Simulation summary

Task: estimate the r²SCAN result for hexagonal LiNbO2 (P63/mmc).
Answer: softest optical mode frequency at q = 0 (negative if unstable) 71.29 cm-1, one-third of the trace of the high-frequency dielectric tensor 8.260 and directionally averaged long-wavelength refractive index 2.874

Q: What does r²SCAN give for NaCuS (P63/mmc)?
A: The softest optical mode frequency at q = 0 (negative if unstable) is 64.73 cm-1.

Q: What does PET-MAD-S 1.6 (machine-learned potential) give for VRh3 (Pm-3m) (+2.4% uniaxial strain along [001])?
A: The softest optical mode frequency at q = 0 (negative if unstable) is 118.3 cm-1.

Task: estimate the PBEsol result for monoclinic Cs2HgSnS4 (C2).
Answer: softest optical mode frequency at q = 0 (negative if unstable) 31.47 cm-1, one-third of the trace of the high-frequency dielectric tensor 5.245 and directionally averaged long-wavelength refractive index 2.290

Task: estimate the rVV10 result for C10H4F2O2Se (Pnma).
Answer: softest optical mode frequency at q = 0 (negative if unstable) 20.81 cm-1

Q: What does PBEsol give for beta-Nb2N (P-31m)?
A: The softest optical mode frequency at q = 0 (negative if unstable) is 154.6 cm-1.

Task: estimate the r²SCAN result for trigonal ScAlWO6 (P-31c).
Answer: softest optical mode frequency at q = 0 (negative if unstable) 37.91 cm-1

Task: estimate the PET-OMat-S (machine-learned potential) result for tetragonal Y2MoO6 (I-42m).
Answer: softest optical mode frequency at q = 0 (negative if unstable) 79.17 cm-1